Within DFT-r2SCAN, Li3Pb in Fm-3m is found to have a cell volume of 298.2 Å³ and a number of formula units Z of 4.

SrRhF6 in R-3 was studied in DFT-HSE06 (remark: doubtful: it relaxed to a cell whose proportions differ from the given one's by over 8%), where its volume of the unit cell (hexagonal axes) equals 435.6 Å³ and its number of atoms in the cell equals 24.

Mg₂SnO₄ in C2/m was studied in DFT-HSE06, where its cell volume V (14 atoms) equals 176.1 Å³.

AgPbBrCl2 in Pm was studied in DFT-PBEsol, where its unit cell volume equals 162.3 Å³, its number of atoms in the cell equals 5 and its volume per atom equals 32.46 Å³.